DFT results

Zr₂InN₀.₇₅C₀.₂₅ in P6₃/mmc, random alloy by r2SCAN -> cell volume per atom 17.7 Å³ per atom
TaNbMo2 in Fm-3m by rMS-RPBEl -> avg. Fermi velocity vF 7.651 10⁵ m/s, energy relative to the P4/mmm phase 0.71 meV per atom
RbNpTiO₅ in C2/c by r²SCAN+U -> distance to the convex hull 85 meV per atom, ρ_calc 5.51 g/cm3
melt-quenched amorphous O-Ga (40 at.% Ga, balance O), substitutional Cd on the Ga site (Cd_Ga), mean over sites, Fermi level at the valence band's top, against hcp Cd and α-Ga by r2SCAN (remark: the same calculation in HSE06 failed its lab check; a learned potential made the glass) -> defect formation enthalpy in charge state 0 3.93 eV, defect formation enthalpy in charge state -1 4.51 eV
Ba₂AgTaO₆ in Fm3̄m by r2SCAN -> ΔE to next VB (same spin) 0.00 eV
Ta3Ir4Zn in P4/mmm by r2SCAN -> interband contribution to ε2 at 0.5 eV 32, interband contribution to ε2 at 0.75 eV 21, interband contribution to ε2 at 1 eV 13, interband contribution to ε2 at 1.25 eV 8.6, interband contribution to ε2 at 1.5 eV 9.9, interband contribution to ε2 at 2 eV 19
Th₂CH₂ in P3̄m1 by r2SCAN -> real part of the relative permittivity at 633 nm -1.3, imaginary dielectric function ε2(633 nm) 9.9
Cu₂InAlS₄ in I4̄2m by HSE06 -> frequency of the lowest Γ-point optical mode (negative values denote imaginary frequencies) 75.46 1/cm
Bi₄Co₆O₁₉ in R3 by r²SCAN+U -> average net Bader charge per Bi atom 2.12 e, average net Bader charge per Co atom 1.68 e, average net Bader charge per O atom -0.98 e
KAgGaF6 in C2 by r2SCAN -> n(Ga 4p) per atom summed over filled states 0.5, occupied Ga 4p band centre relative to the VBM -4.20 eV, n(F 2p) per atom summed over filled states 5.6, occupied F 2p band centre relative to the VBM -2.94 eV
InGa₅BAs₇ in R3m, +1.5% uniaxial strain along [0001] by HISS -> calculated energy gap 0.40 eV
anti-ReO3 copper nitride, substitutional Mg on the Cu site (Mg_Cu), in equilibrium with the phases into which the crystal would decompose by r²SCAN with HSE06 band edges (remark: further charges may be stable) -> ΔEf(q = 0) with the Fermi energy at the VBM 0.81 eV
Hf₄PdZn in Cmmm by r2SCAN -> N(EF) with SOC 0.38 per eV per atom
1T-TaS₂/monolayer SnSe₂ by r²SCAN+rVV10 -> rigid work of separation 0.262 J m-2, out-of-plane spacing between the 2D layer and the electrode 3.288 angstrom, WF of the contact 5.175 eV
YPt₂Zn₃ in Immm by r2SCAN -> ΔEf -0.70 eV atom⁻¹
cadmium sulfide in P6₃mc, at 300 K by r²SCAN+rVV10 -> median mean free path (MFP) of heat-conducting phonons 100 nm, κ-weighted median phonon speed 1.7 km s⁻¹, median heat-carrier lifetime 57 ps